First-principles data

compound  space group  system  functional  Seebeck coefficient with 10¹⁹ electrons per cm³ at 600 K by AMSET [μV/K]  peak power factor with electrons at 600 K by AMSET [μW/(cm K²)]  peak power factor with electrons at 600 K by AMSET along the best axis [μW/(cm K²)]  ratio of the best axis's peak power factor with electrons at 600 K by AMSET to the worst axis's at that doping  peak figure of merit with electrons at 600 K for an assumed lattice
Ba2PtTe  Fm-3m  temperature: 600, bands: hse06, carriers: electrons, doping: 19  AMSET without the carriers' screening of phonons (r²SCAN's bands fitted to HSE06's, with spin-orbit coupling)  -368  22.9  22.9  1.0  0.82